DFT results

Q: What does r2SCAN give for B substituting for Zn (4-fold site) in Zn2TiO4 (P4322) (1 in 8)?
A: The net spin moment of the cell is 1 μB and the largest spin moment on one atom is 0.246 μB.

Task: estimate the MACE-MPA-0 (machine-learned potential) result for the (100) face of TiV5 (#65) (d_slab = 4.3 Å).
Answer: surface energy 2.14 J/m²

Q: What does r2SCAN give for the 193Ir Mössbauer parameters of TaIr3In2 (#123)?
A: The mean isomer shift against Ir metal is -0.31 mm/s.

Task: estimate the r2SCAN result for MgAg3ZnAl (#63).
Answer: states at the Fermi level 0.26 per eV per atom

Q: What does r2SCAN+U shifted to the HSE06 gap give for Li5Ni4FeO10 (#12)?
A: The refractive index at 589 nm (at 38° from c) is 2.28, the refractive index at 589 nm (at 37° from a) is 2.62 and the refractive index at 589 nm (along b) is 2.78.

Task: estimate the r2SCAN result for cubic Laves phase GdAl2.
Answer: net moment 2.52 μB per atom
Experiment gives it a saturation moment per atom of 2.37 μB.

Q: What does DD-r2SCANH with spin-orbit coupling give for BaGa4O7 (#176)?
A: The excess of the least direct gap over the band gap by DD-r2SCANH is 0.05 eV.

Q: What does r2SCAN give for La3MgPt (#12)?
A: The calculated band gap with spin-orbit coupling is 0.00 eV.